Compound, Space group, Functional, Result
Ga₂Zn₂Au₂Sc, R3̄m, r2SCAN, elastic stiffness C11 187 GPa; elastic stiffness C12 93.5 GPa; elastic stiffness C13 64.8 GPa; elastic stiffness C33 143 GPa; elastic stiffness C44 16.6 GPa; elastic stiffness C14 -6.3 GPa
Pd2AgGa6, C2/m, r2SCAN, elastic stiffness C11 134 GPa; elastic stiffness C12 68.9 GPa; elastic stiffness C13 86.2 GPa; elastic stiffness C22 75.5 GPa; elastic stiffness C23 69.9 GPa; elastic stiffness C33 179 GPa
Ba₂OF₂, P4₂/mcm, r2SCAN, elastic stiffness C11 54.6 GPa; elastic stiffness C12 19.5 GPa; elastic stiffness C13 17.2 GPa; elastic stiffness C33 76.7 GPa; elastic stiffness C44 7.4 GPa; elastic stiffness C66 12.3 GPa
Ag₄RuY₅, P4/mmm, r2SCAN, elastic stiffness C11 122 GPa; elastic stiffness C12 56.4 GPa; elastic stiffness C13 61.0 GPa; elastic stiffness C33 111 GPa; elastic stiffness C44 34.5 GPa; elastic stiffness C66 30.4 GPa
CuAu-ordered copper indium telluride, -, r2SCAN+rVV10 and r2SCAN, elastic stiffness C11 86.7 GPa; elastic stiffness C12 26.4 GPa; elastic stiffness C13 43.8 GPa; elastic stiffness C33 71.5 GPa; elastic stiffness C44 29.1 GPa; elastic stiffness C66 13.0 GPa
Ba8SrPt4, C2/m, r2SCAN, elastic stiffness C46 1.3 GPa
HgBeTe2, Cm, r2SCAN+rVV10 and r2SCAN, elastic stiffness C11 92.5 GPa; elastic stiffness C12 25.5 GPa; elastic stiffness C13 34.3 GPa; elastic stiffness C22 81.0 GPa; elastic stiffness C23 39.4 GPa; elastic stiffness C33 88.0 GPa
La₆CN₂, C2/m, r2SCAN+rVV10, elastic stiffness C46 14.6 GPa
PdNb₃Ti₄, Pmmm, r2SCAN, elastic stiffness C11 164 GPa; elastic stiffness C12 121 GPa; elastic stiffness C13 112 GPa; elastic stiffness C22 165 GPa; elastic stiffness C23 118 GPa; elastic stiffness C33 181 GPa
C6H4Cl2CuN2, P21/c, r2SCAN+rVV10, elastic stiffness C46 2.4 GPa
AlB2-type lutetium diboride, -, r2SCAN, elastic stiffness C11 447 GPa; elastic stiffness C12 48.4 GPa; elastic stiffness C13 70.7 GPa; elastic stiffness C33 375 GPa; elastic stiffness C44 185 GPa
Pd₂Mg₈Si, C2/m, r2SCAN, elastic stiffness C11 70.8 GPa; elastic stiffness C12 36.0 GPa; elastic stiffness C13 41.0 GPa; elastic stiffness C22 114 GPa; elastic stiffness C23 47.9 GPa; elastic stiffness C33 94.6 GPa
Al₂SrTe₄, I422, r2SCAN+rVV10, elastic stiffness C11 40.6 GPa; elastic stiffness C12 21.5 GPa; elastic stiffness C13 17.0 GPa; elastic stiffness C33 78.0 GPa; elastic stiffness C44 21.7 GPa; elastic stiffness C66 18.1 GPa
C₁₄H₁₁KO₄, C2/c, r2SCAN+rVV10, elastic stiffness C11 48.0 GPa; elastic stiffness C12 4.6 GPa; elastic stiffness C13 9.7 GPa; elastic stiffness C22 18.8 GPa; elastic stiffness C23 9.2 GPa; elastic stiffness C33 30.6 GPa
Ni₃Cs₂Se₄, Fmmm, r2SCAN+rVV10, elastic stiffness C11 72.8 GPa; elastic stiffness C12 28.6 GPa; elastic stiffness C13 13.5 GPa; elastic stiffness C22 74.8 GPa; elastic stiffness C23 16.0 GPa; elastic stiffness C33 26.7 GPa
Ti3Ge, I4/mmm, r2SCAN, elastic stiffness C11 172 GPa; elastic stiffness C12 125 GPa; elastic stiffness C13 70.8 GPa; elastic stiffness C33 205 GPa; elastic stiffness C44 85.7 GPa; elastic stiffness C66 122 GPa
Pt₄Ba₃Sb₄, Immm, r2SCAN+rVV10, elastic stiffness C11 151 GPa; elastic stiffness C12 49.1 GPa; elastic stiffness C13 66.4 GPa; elastic stiffness C22 103 GPa; elastic stiffness C23 52.1 GPa; elastic stiffness C33 137 GPa
ZrPdCu2, Pmmn, r2SCAN, elastic stiffness C11 250 GPa; elastic stiffness C12 116 GPa; elastic stiffness C13 94.4 GPa; elastic stiffness C22 204 GPa; elastic stiffness C23 129 GPa; elastic stiffness C33 240 GPa
ZnCoTa₄, P4/mcc, r2SCAN, elastic stiffness C11 315 GPa; elastic stiffness C12 162 GPa; elastic stiffness C13 137 GPa; elastic stiffness C33 372 GPa; elastic stiffness C44 109 GPa; elastic stiffness C66 96.3 GPa
CsHf₂As₃O₁₂, R3̄c, r2SCAN, elastic stiffness C11 122 GPa; elastic stiffness C12 55.1 GPa; elastic stiffness C13 89.2 GPa; elastic stiffness C33 191 GPa; elastic stiffness C44 74.0 GPa; elastic stiffness C14 -12.4 GPa
Ba₂TiO₄ (barium orthotitanate), I4/mmm, r2SCAN, elastic stiffness C11 211 GPa; elastic stiffness C12 78.2 GPa; elastic stiffness C13 68.4 GPa; elastic stiffness C33 177 GPa; elastic stiffness C44 41.9 GPa; elastic stiffness C66 90.0 GPa
VO(AsO₄) (vanadyl arsenate), P2₁/c, r2SCAN, elastic stiffness C46 -2.0 GPa
RhSrF₆, R3̄, r2SCAN, elastic stiffness C15 8.5 GPa
W₂MnYO₈, P1̄, r2SCAN+U, elastic stiffness C11 252 GPa; elastic stiffness C12 96.6 GPa; elastic stiffness C13 116 GPa; elastic stiffness C22 168 GPa; elastic stiffness C23 100 GPa; elastic stiffness C33 250 GPa